DFT-PBE predicts that β-silicon nitride has a volume of the conventional unit cell (14 atoms) of 148.7 Å³ and a volume per atom of 10.62 Å³.
DFT-PBEsol predicts that monoclinic manganese metavanadate has a volume of the conventional unit cell of 194.6 Å³, a number of formula units Z of 2 and a volume per atom of 10.81 Å³.
DFT-HSE06 gives CdPb4Te5 (I4/mmm) a volume of the conventional unit cell (Z = 2) of 668.5 Å³.
DFT-HSE06 predicts that PdB4 (R-3m) has a conventional cell volume (hexagonal axes, Z = 3) of 121.9 Å³.
AM05 predicts that tetragonal BaCuSeF (P4/nmm, tetragonal) has a volume of the unit cell (Z = 2) of 159.0 Å³.
DFT-PBEsol gives cubic ScPdAuZn (F-43m, cubic) a unit-cell volume (Z = 4) of 258.8 Å³ and a volume per atom of 16.17 Å³.
DFT-r2SCAN gives monoclinic Cd5Se2Te3 (C2/m, monoclinic) a unit cell volume (20 atoms) of 523.6 Å³.
r²SCAN+U predicts that monoclinic NaPb2PuCl8 (P2/m, monoclinic) has a volume of the conventional unit cell of 371.9 Å³ and a number of atoms in the cell of 12.